compound & space group & case & method & remark & result \\
\hline
YMgIn & P-62m, No. 189 & negative charge carriers (e⁻) & r2SCAN + SOC & The undoped crystal's own electrons and holes change the coefficient by 10 μV/K or more up to 10²¹ per cm³ at 300 K, up to 10²¹ at 600 K and up to 10²¹ at 900 K, and the second set's often at heavier doping and lower temperature too. Those values hang on the overlap, and on giving electrons and holes the same relaxation time. r2SCAN can close a real gap. HSE06 gives these bands no gap & maximum PF/τ at 300 K 2.4 ×10¹⁰ W/(m K² s); maximum PF/τ at 600 K 9.2 ×10¹⁰ W/(m K² s); maximum PF/τ at 900 K 14 ×10¹⁰ W/(m K² s) \\
SrLaAg2Ge2 & P-3m1 & - & SevenNet-0 (machine-learned potential) & - & C44 18.24 GPa; polycrystalline Poisson's ratio ν (Hill average) 0.317; polycrystalline longitudinal elastic wave velocity v_l 3.316 km/s; shear sound speed (polycrystalline) 1.718 km/s; Debye temperature from elastic wave velocities 195.1 K \\
KCuF5 & Immm, No. 71 & - & DFT-r2SCAN & - & enthalpy of formation -1.88 eV atom⁻¹ \\
Na2CdSn & P63/mmc, No. 194 & - & DFT-r2SCAN & - & total solar absorptance of an opaque surface 52 %; daylight transmittance of a 10 nm film 15 %; hyperbolic bandwidth 0.00 eV; average interband dielectric loss factor ε″ over the 800–2500 nm band 8.6 \\
Ti3InH & Pm-3m, No. 221 & - & DFT-r2SCAN & - & minimum titanium–hydrogen bond distance d_min 2.09 Å; minimum titanium–indium bond distance d_min 2.95 Å \\
clinoenstatite (MgSiO3) & P21/c & Ni on Mg's site, site 4e at 0.25 0.65 0.47 & r2SCAN with HSE06 band edges & further charges may be stable & emission FWHM at 300 K for electron capture in charge state +1 0.78 eV \\
Mn3FeAl4 & P4/mmm, No. 123 & - & PBEsol+DMFT at 600 K with a fixed double counting & - & spectral weight on magnetic ions normalised to the total at the poorer edge of the DMFT energy gap, assigned 0 if there is no gap or a broad band sets it 0.00 % \\
Sr3As4O12Br2 & R-3 & - & r2SCAN+rVV10 & - & shear modulus of elasticity 40.8 GPa; elastic modulus (E) 102 GPa \\
BaSr2In2 & P4/mbm, No. 127 & - & DFT-r2SCAN & - & mean atoms-in-molecules (AIM) basin volume for Ba 42.3 Å³; mean atoms-in-molecules (AIM) basin volume for Sr 25.0 Å³; mean atoms-in-molecules (AIM) basin volume for In 54.0 Å³ \\
Ni2RuSe4 & P-1, No. 2 & - & DFT-r2SCAN & - & elastic constant C45 -2.4 GPa; elastic constant C46 -9.4 GPa; elastic constant C56 -2.1 GPa \\
MgTiIrZn & F-43m, No. 216 & - & SG4 & - & reflectivity R(λ = 589 nm) 57.55 %; real part of the complex refractive index at 589 nm 3.361; 589 nm extinction coefficient 3.557; real part of the complex refractive index at 193 nm 1.101; 193 nm extinction coefficient 2.051 \\
CuPt4 & I4/m, No. 87 & (001) in-plane biaxial strain of +1.6% & r2SCAN+SOC & - & DOS within ~0.2 eV of E_F 1.030 states/eV per atom; energy difference ΔE with respect to the unstrained lattice 4.018 meV/atom; ⟨σ_∥⟩ (tension positive) 2.818 GPa \\
SbBr5Cl6 & P-1 & - & r2SCAN+rVV10 & - & convex hull distance ΔE_hull 0.0 meV/atom; cohesive energy E_c 1.99 eV atom⁻¹; density 3.40 g/cm3; spin-orbit-corrected formation energy per atom -0.479 eV atom⁻¹ \\
ZrOsAs & P-62m & - & DFT-r2SCAN & - & mean atoms-in-molecules (AIM) basin volume for Zr 13.3 Å³; mean atoms-in-molecules (AIM) basin volume for Os 19.2 Å³; mean atoms-in-molecules (AIM) basin volume for As 17.1 Å³ \\
NaCa2SbBr8 & P2/m, No. 10 & - & r2SCAN+rVV10 & - & minimum antimony–bromine bond distance d_min 2.80 Å; minimum calcium–bromine bond distance d_min 2.82 Å; minimum sodium–bromine bond distance d_min 2.87 Å \\
zinc-blende InSb & F-43m & electrons & r2SCAN + SOC & The undoped crystal's own electrons and holes change the coefficient by 10 μV/K or more up to 10¹⁸ per cm³ at 600 K and up to 10¹⁹ at 900 K, and the second set's often at heavier doping and lower temperature too. Those values hang on the gap, and on giving electrons and holes the same relaxation time. r2SCAN can close a real gap. HSE06 gives these bands a gap of 0.12 eV & Seebeck coefficient α for a doping density of 1e+18/cm³ at 600 K -82 μV K⁻¹; Seebeck coefficient α for a doping density of 1e+19/cm³ at 600 K -85 μV K⁻¹ \\
C14 Laves phase ScRe2 & - & - & DFT-r2SCAN & - & scandium 3d density of states at the Fermi energy per eV per scandium atom 0.40; rhenium 5d density of states at the Fermi energy per eV per rhenium atom 0.66 \\
BiMg2RhO6 & R3, No. 146 & - & DFT-r2SCAN & - & peak electromechanical coupling k² of the shear thickness mode 0.3 %; largest thin-film piezoelectric coefficient e_31,f 0.34 C/m²; maximum harvesting FOM (e_31,f)²/(ε_0ε_r) 0.74 GPa \\
natrite (sodium carbonate) & - & (101)-oriented surface, NaCO2 termination above O & DFT-r2SCAN & - & outward displacement of the outermost Na atoms relative to the slab centre -0.24 Å; outward displacement of the outermost C atoms relative to the slab centre -0.08 Å; outward displacement of the outermost O atoms relative to the slab centre -0.19 Å \\
Ga & Fm-3m & - & DFT-r2SCAN & - & enthalpy of formation 0.14 eV atom⁻¹ \\
MnSbO2At & P21/m, No. 11 & - & r2SCAN+rVV10 & - & largest sphere-integrated spin magnetic moment 4.04 Bohr magnetons \\
Zr4Ru5Sn & P4/mmm, No. 123 & - & DFT-r2SCAN & - & ε_2 at 3 eV excluding the intraband (Drude) term 22; ε_2 at 5 eV excluding the intraband (Drude) term 15 \\
Ga4Al2PSb3As2 & P1 & - & DFT-PBEsol & - & cell volume per atom 25.1 Å³ per atom \\
AgGa2Se4 & P-42m, No. 111 & - & r2SCAN+rVV10 & - & free-carrier plasma energy without interband screening 2.70 eV; lowest of the three principal unscreened plasma energies 1.06 eV; lowest plasmon energy 16.25 eV; total solar absorptance of an opaque surface 73 %; daylight transmittance of a 10 nm film 82 %; hyperbolic bandwidth 0.56 eV \\
PdGeSbO6 & C2/c, No. 15 & - & DFT-r2SCAN & - & mean Bader effective charge Q_B of Pd 1.42 e; mean Bader effective charge Q_B of Ge 2.53 e; mean Bader effective charge Q_B of Sb 3.06 e; mean Bader effective charge Q_B of O -1.17 e \\
CdIn4P4Se & R3m & - & r2SCAN + SOC & The undoped crystal's own electrons and holes change the coefficient by 10 μV/K or more up to 10¹⁸ per cm³ at 900 K, and the second set's often at heavier doping and lower temperature too. Those values hang on the gap, and on giving electrons and holes the same relaxation time. r2SCAN usually makes a gap too narrow. HSE06 gives these bands a gap of 1.24 eV & intrinsic S at 600 K -604 μV K⁻¹; intrinsic S at 900 K -398 μV K⁻¹ \\
orthorhombic SrSnO3 & Pnma & Li on Sr's site & r2SCAN with HSE06 band edges & - & no. of unpaired electrons for defect charge +1 0.00; no. of unpaired electrons for defect charge 0 1; no. of unpaired electrons for defect charge -1 0.00 \\
SrYCuTe3 & Cmcm, No. 63 & - & r2SCAN+rVV10 and r2SCAN & - & average longitudinal optical (LO) phonon energy 19 meV \\
FrPt2S3 & R-3m & - & r2SCAN+rVV10 & - & cell volume per atom 25.9 Å³ per atom \\
C7H12N2O6 & P21, No. 4 & - & r2SCAN+rVV10 & - & effective mass of electrons 2.00 m_0 \\
Sr2CN2H2 & P-3m1, No. 164 & - & HSE06+BSE & - & E_b (lowest direct exciton) 0.960 eV; energy of the lowest optically active exciton 3.909 eV; n at 589 nm including e–h interaction 2.035 \\
Au6Ag2Ge & Cmmm, No. 65 & neutral antisite silver on the gold sublattice (Ag_Au) (next to 2 Ag, 7 Au and 2 Ge), periodic cell with 27 atoms & DFT-r2SCAN & doubtful: the cells may differ in a second way, such as a distortion that only some of them made, so their differences needn't come from the stated change & DOS within ~0.4 eV of E_F 0.300 states/eV per atom \\